Compound; Symmetry; Theory; Result
RhAl3S6; R-3; PBEsol; "harmonic mean of the directional hole effective masses 2.501 mₑ; modulus of rigidity (Hill average) 50.73 GPa; polycrystalline Young's modulus (Hill) 126.4 GPa; elastic constant C11 166.9 GPa; elastic constant C12 47.55 GPa"
SrCa4Bi2O2; Pmm2; r²SCAN; Debye temperature (elastic) 285.6 K